NaAlS<sub>2</sub> [P4<sub>3</sub>2<sub>1</sub>2] by DFT (r2SCAN) -> net moment 0.00 μB/formula unit
KZnPuSe<sub>3</sub> [Cmcm] by r²SCAN+rVV10 -> net moment per formula unit 5.00 μB
La2NiRh3Ga4 [P-4m2] by DFT (r2SCAN) -> M<sub>tot</sub> 0.24 μB per formula unit
NiAuCo3In [P-6m2] by DFT (r2SCAN) (remark: another spin order may be lower) -> total magnetic moment per formula unit 5.82 μB
Sm<sub>2</sub>CrMoO<sub>8</sub> [I-4m2] by HSE12s (remark: another spin order may be lower) -> magnetic moment per formula unit 12.0 μB
Hf<sub>2</sub>Pd<sub>2</sub>In [P4/mbm] by DFT (r2SCAN) -> magnetic moment 0.00 μB/formula unit
ZnGaPO [P63mc] by r²SCAN+rVV10 -> magnetic moment per formula unit 0.00 μB
LaAg<sub>2</sub>Sb<sub>2</sub> [Cmcm] by r²SCAN+rVV10 -> magnetic moment per formula unit 0.00 μB
Fr<sub>2</sub>AgAlF<sub>6</sub> [R-3m] by HSEsol -> magnetic moment 0.00 μB/formula unit
ZrNa2GeSe4 [P2/c] by r²SCAN+rVV10 -> magnetic moment 0.00 μB per formula unit
Sc<sub>3</sub>HfIn [P2<sub>1</sub>/m] by DFT (r2SCAN) -> net moment 0.00 μB/formula unit
Te<sub>4</sub>Se [P3<sub>1</sub>21] by r²SCAN+rVV10 -> total magnetic moment 0.00 μB per formula unit
Hf4SiN3 [P63/mmc] by DFT (r2SCAN) -> M<sub>tot</sub> 0.00 μB per formula unit
Cs<sub>4</sub>Ag<sub>2</sub>Te<sub>3</sub> [Fmm2] by DFT (r2SCAN) -> magnetic moment per formula unit 0.00 μB
CsNaMoCl6 [P312] by r²SCAN+rVV10 (remark: another spin order may be lower) -> net moment 2.00 μB/formula unit
CuNiCoSnS<sub>4</sub> [P1] by r²SCAN+rVV10 -> magnetic moment 0.00 μB per formula unit
Na<sub>2</sub>(NO<sub>2</sub>)(NO<sub>3</sub>) [C2] by DFT-PBEsol -> net moment m per formula unit 0.00 Bohr magnetons
Nb<sub>2</sub>Mn<sub>3</sub>Ge [P6<sub>3</sub>/mmc] by DFT (r2SCAN) -> magnetic moment 0.00 μB per formula unit
PrLaAl<sub>2</sub>Si<sub>2</sub> [Imm2] by DFT-PBE (remark: another spin order may be lower) -> M<sub>tot</sub> 2.31 μB per formula unit
V(AsO<sub>4</sub>)F [Cm] by r²SCAN+U+rVV10 (remark: the magnetic order is undecided) -> net magnetic moment 1.00 μB per formula unit
PbY2F8 [C2/m] by r²SCAN+rVV10 -> net magnetic moment 0.00 μB per formula unit
Sr<sub>2</sub>TiGaN [P4/mmm] by optB88-vdW (remark: another spin order may be lower) -> net moment per formula unit 1.03 μB
Mn2Ta2CSi2 [I4/mmm] by HSEsol (remark: another spin order may be lower) -> magnetic moment 3.40 μB/formula unit
Ga2BeRu2Nd [P4/mmm] by DFT-PBE (remark: 4f moments left out) -> magnetic moment per formula unit 0.00 μB